Simulation summary

* NpSe3 (space group P21/m): r2SCAN+rVV10 layer work function 5.39 eV, layer net moment 3 μB per formula unit, layer thickness between outermost nuclei 6.27 Å, layer spacing in the crystal 9.36 Å, shortest contact between layers 3.90 Å